Calculated properties

With r2SCAN+rVV10, we obtain for In4GeSb2Po (I-42m) an electric field gradient Vzz at Po of -7.96 ×10²¹ V/m² and a Po-site field-gradient asymmetry parameter of 0.00.
Calculations on YPd4Zn2Al (R-3m) with DFT-r2SCAN yield a heat of formation of -0.74 eV per atom.
Calculations on triclinic C₁₀H₁₂ClN₃O (No. 2) with r2SCAN+rVV10 yield a C45 of 3.3 GPa, a C46 of -1.2 GPa and a C56 of -0.4 GPa.
With DFT-r2SCAN, we obtain for monoclinic K₅HfO₃N (No. 14) a calculated band gap of 0.00 eV.
With DFT-r2SCAN, we obtain for monoclinic La₄RhSn (No. 15) a 5d orbital population per La atom (occupied states) of 2.2, a band center ε_5d − EF of occupied La states of -1.66 eV, a 4f orbital population per La atom (occupied states) of 0.2, a band center ε_4f − EF of occupied La states of -1.59 eV, a 4d orbital population per Rh atom (occupied states) of 8.2 and a band center ε_4d − EF of occupied Rh states of -3.01 eV.
Calculations on Nb6TiPt (Pm-3) with DFT-r2SCAN yield an electron-phonon coupling strength λ of 1.074 and an electronic mean free path at T = 300 K of 1.513 nm.
Calculations on monoclinic BiSc₆S₃ (No. 11) with DFT-r2SCAN yield an electronic density of states at the Fermi level N(EF) of 0.54 per eV per atom.
Calculations on monoclinic AuC₃NH₅Cl (No. 11) with r2SCAN+rVV10 yield an energy above the ground-state hull of 301 meV atom⁻¹, an atomisation energy per atom of 4.18 eV per atom, a theoretical density of 3.67 g/cc and an E_form (SOC) of -0.111 eV per atom.
Calculations on Y3CrGa3Ge2 (P-62m) with DFT-r2SCAN yield an electric field gradient Vzz at Y of -3.00 ×10²¹ V/m², an Y-site field-gradient asymmetry parameter of 0.92, an electric field gradient Vzz at Cr of -2.07 ×10²¹ V/m², a Cr-site field-gradient asymmetry parameter of 0.00, an absolute value of the nuclear quadrupole coupling constant of chromium of 7.52 MHz and a highest nuclear quadrupole resonance frequency of chromium of 3.76 MHz.
Calculations on orthorhombic Rb₂ZnSi₂O₆ (No. 20) with DFT-r2SCAN yield a Pugh ratio (K/G) of 1.69, a longitudinal wave speed cL of 5.19 km/s, a transverse speed of sound of 2.98 km/s, a vm of 3.31 km/s, a ΘD of 399 K and a minimal lattice thermal conductivity (k_min) of 1.0 W/(m·K).
With DFT-r2SCAN, we obtain for rhombohedral Fe₃Co₂Ga₃ (No. 160) (at 3 GPa) a density of electronic states g(E) within roughly 0.2 eV on either side of the Fermi level of 0.761 states/eV per atom, a spin polarization ratio near the Fermi energy of -53.52 % and a largest on-site spin moment of 2.783 μB.
With r2SCAN+rVV10, we obtain for monoclinic CaCe₂I₆ (No. 12) a ⟨V_Bader⟩(Ca) of 14.4 Å3, a ⟨V_Bader⟩(Ce) of 25.6 Å3 and a ⟨V_Bader⟩(I) of 49.4 Å3.
With DFT-r2SCAN, we obtain for a (001)-oriented tetragonal TmPd₂Si₂ surface (No. 139) (top layer a half-occupied layer of Tm, then Si) a workfunction of 3.15 eV.
Calculations on the (11-20) surface of La2PtSe (R-3m) (12.4 Å film) with DFT-r2SCAN yield a specific surface energy of 0.95 J m⁻².
Calculations on AcCoGeH (P4/nmm) with DFT-r2SCAN yield an electric field gradient Vzz at Ac of -3.00 ×10²¹ V/m², an Ac-site field-gradient asymmetry parameter of 0.22, an electric field gradient Vzz at Co of -2.62 ×10²¹ V/m², a Co-site field-gradient asymmetry parameter of 0.91, an absolute value of the nuclear quadrupole coupling constant of cobalt of 26.6 MHz and a highest nuclear quadrupole resonance frequency of cobalt of 5.19 MHz.
With DFT-r2SCAN, we obtain for trigonal BaLaCd₂Zn₂ (No. 164) a theoretical density of 6.226 g/cc, an average distance from each atom to its closest neighbor of 3.049 angstrom, a cell length a of 4.911 angstrom, a cell length c of 8.067 angstrom and an average distance from the Cd site to its 3 nearest neighbors of 2.837 angstrom.